{"formula": "K2MoS4", "sg": "Pnma", "xc": "r2SCAN+rVV10", "phonon cut-off frequency ν_max [cm-1]": 517, "highest LO phonon frequency at Γ [cm-1]": 517, "first moment of the normalized phonon density of states [cm-1]": 186, "T_D derived from the average phonon frequency [K]": 357, "maximum phonon gap width Δω_max [cm-1]": 251, "zero-point energy [meV atom⁻¹]": 34.6}
{"formula": "SrMoN3", "sg": "P1", "xc": "DFT-r2SCAN", "phonon cut-off frequency ν_max [cm-1]": 1004, "highest LO phonon frequency at Γ [cm-1]": 980, "first moment of the normalized phonon density of states [cm-1]": 380, "T_D derived from the average phonon frequency [K]": 729, "maximum phonon gap width Δω_max [cm-1]": 69, "zero-point energy [meV atom⁻¹]": 70.7}